Simulation summary

In6PSb5 (C222), at 0.5 GPa / r2SCANh / calculated electronic band gap: 0.58 eV